{"compound": "AlGaP2Te4Se4", "space_group": "P1", "method": "PBEsol", "theoretical smallest direct gap [eV]": 0.545}
{"compound": "GdH3", "space_group": "P63/mmc", "method": "r2SCAN", "largest spin moment within a sphere [μB]": 6.81}